Computed values

| Crystal | Space group | System | expt. | Theory | Work function Φ [eV] |
|---|---|---|---|---|---|
| CaCu$_2$Si$_2$ | I4/mmm, #139 | (102) surface plane | - | r²SCAN | 3.53 |
| C$_2$TaTi | P4/mmm, #123 | (100) surface plane, terminated by half a layer of TaC over TiC | - | r²SCAN | 3.61 |
| BPd$_6$Y$_2$ | R-3m, #166 | (0001) surface plane, 4.6 Å thick | - | HSE12s | 4.09 |
| B$_2$Ti | I4$_1$/amd, #141 | (112) surface plane | B2Ti (P6/mmm): work function = 3.88 eV (thermionic constant term, thermionic emission) | r²SCAN | 4.55 |
| Ge$_2$Ni$_3$Zr | P6$_3$/mmc, #194 | (10-10) surface plane, 6.8 Å thick | - | r²SCAN+rVV10 | 4.70 |
| AlLa$_9$Sn$_2$ | P4/mmm, #123 | (101) surface plane, terminated by LaAl over 2 La | - | r²SCAN | 2.92 |
| AlAu$_2$Hf | Fm-3m, #225 | (110) surface plane | - | r²SCAN | 4.65 |
| Ti2B3 | Cmcm | (010) surface, ending in Ti over B | - | r²SCAN | 3.77 |